DFT results

| Compound | Space group | System | Functional | Remark | Result |
|---|---|---|---|---|---|
| Ni$_5$SbAs | P4/mmm, #123 | - | r2SCAN | - | density of states at the Fermi energy 0.77 per eV per atom |
| B2 RhY | - | - | r2SCAN | - | DOS within ~0.2 eV of E$_F$ 0.508 states/eV per atom; average Fermi velocity 5.154 10⁵ m/s |
| SmMn2Ge2 | I4/mmm | - | r2SCAN | - | number of electrons in occupied 4p states per Ge atom 3.3; mean energy of the filled germanium 4p states measured from the Fermi level -3.21 eV |
| InFe$_2$Ti$_3$ | P4/mmm, #123 | - | r2SCAN | - | lightness (L*) 77; a* 1; colour coordinate b* 4; C* value in CIELAB color space 5 |
| MnK$_2$P$_2$O$_7$ | P2$_1$/c, #14 | - | r2SCAN+U | - | magnetic moment 0.00 Bohr magnetons per atom |
| Pt$_2$NiNb | Pmmn, #59 | - | r2SCAN | - | elastic constant C$_{44}$ 91.8 GPa; elastic constant C$_{55}$ 79.3 GPa; elastic constant C$_{66}$ 66.2 GPa |
| GaPd$_3$Mg | Cmcm, #63 | - | r2SCAN | - | maximum ρλ over the transport axes 13.6 ×10⁻¹⁶ Ω m² |
| NbMg$_5$O$_6$ | C2/m, #12 | - | r2SCAN | - | lowest ω$_{opt}$(Γ) (< 0 if imaginary) 136.9 cm-1 |
| Al$_3$Ru$_2$Ca | P4/mmm, #123 | - | WC | - | DOS within ~0.2 eV of E$_F$ 0.569 states/eV per atom |
| YTlCl$_6$ | R-3, #148 | - | r2SCAN+rVV10 | - | electron effective mass m$_n$* (density of states) 3.4 m_e; electron effective density of states (Nc) at room temperature 1.6e+20 per cm³; gap to the next-higher conduction band 2.91 eV; hole effective mass 4.1 m_e; density of states effective mass of holes 12 m_e; hole effective density of states (Nv) at room temperature 1e+21 per cm³ |
| AuRuLa$_2$N | P4/mmm, #123 | - | r2SCAN | - | modulus of the ruthenium nuclear quadrupole coupling e²Qq/h 237 MHz; maximum ruthenium nuclear quadrupole resonance (NQR) frequency 71.1 MHz; electric field gradient (EFG) V$_{zz}$ at nitrogen nuclei -3.12 ×10²¹ V/m²; quadrupole asymmetry parameter for nitrogen 0.00; modulus of the nitrogen nuclear quadrupole coupling e²Qq/h 1.54 MHz; maximum nitrogen nuclear quadrupole resonance (NQR) frequency 1.16 MHz |
| Ga$_2$PdBa$_8$ | C2/m, #12 | - | r2SCAN | - | Ba 5d partial density of states at the Fermi level per eV per Ba atom 0.50; Pd 4d partial density of states at the Fermi level per eV per Pd atom 0.068; Ga 4s partial density of states at the Fermi level per eV per Ga atom 0.008; Ga 4p partial density of states at the Fermi level per eV per Ga atom 0.76 |
| Hf$_2$MgO$_5$ | Cmcm, #63 | - | r2SCAN+SOC | - | SOC-induced valence-band spin splitting 0.00 meV; spin-splitting parameter α of the valence band 0.00 eV Å; conduction band spin-splitting energy 0.00 meV; spin-splitting coefficient α for conduction electrons 0.00 eV Å |
| strontium hafnium oxide | Cmcm, #63 | +3% biaxial strain in the (001) plane, other dimensions held | HSE06+BSE | - | E$_b$^exc of the direct-exciton ground state 0.464 eV; n at 589 nm including e–h interaction 2.098 |
| TiRh4Zn2Al | P4/mmm | - | r2SCAN | - | ρ$_a$(300 K) 7.1 micro-ohm cm; electrical resistivity along the c axis at room temperature 5.7 micro-ohm cm |
| Ga$_3$SiCN$_3$ | Pm, #6 | - | r2SCAN | - | bulk modulus 205 GPa |
| Sb2S3 (100) [Pnma] grown on Cu2ZnGeS4 (001) [I-42m] | - | - | r2SCAN+rVV10 | - | work of separation 0.38 J/m2; shortest nearest-neighbor distance across the interface 2.23 Å; interface dipole -0.49 eV |
| Sn$_2$Be$_2$As$_3$P | C2, #5 | V$_\text{Sn}$ | HSE06 | - | trap level E$_t$ − E$_v$ (+1/0) 0.16 eV; trap depth E$_c$ − E$_t$ (+1/0) 1.20 eV |
| Au$_3$La$_3$Si$_2$ | Cmcm, #63 | - | r2SCAN | - | real part of the dielectric function at 633 nm 0.40; imaginary part of the dielectric function at 633 nm 18 |
| BaSrPtAl | R3m | - | r2SCAN+rVV10 | - | ε$_2$^inter(3 eV) 2.8; ε$_2$^inter(5 eV) 3.3 |
| 6H-carborundum | P6$_3$mc, #186 | Al$_\text{Si}$, site 2a at 0 0 0, in the growth that favours it most | r2SCAN with HSE06 band edges | further charges may be stable | formation energy for E$_F$ in the middle of the band gap 0.72 eV |
| Ga$_2$Ca$_3$P$_4$ | C2/c, #15 | holes | r2SCAN+SOC | - | max. power factor/τ (Seebeck magnitude ≥ 100 μV/K, T = 900 K) 13 ×10¹⁰ W/(m K² s) |
| MoNd$_3$O$_7$ | P2$_1$2$_1$2$_1$, #19 | - | HSE06 | 4f levels left out | computed minimum direct energy gap 2.15 eV; computed SOC-corrected band gap 1.95 eV |
| CdMg$_3$Te$_4$ | P-43m, #215 | - | r2SCAN+rVV10 | - | energy above the ground-state hull 2 meV per atom; cohesive energy 3.00 eV/atom; D$_{calc}$ 4.29 g/cm^3; SOC-corrected formation energy -0.890 eV/atom |